DFT results

Cl₆RhTlV (space group P312) by HSE => calculated min. direct gap 1.82 eV, calculated E_g^SOC 1.65 eV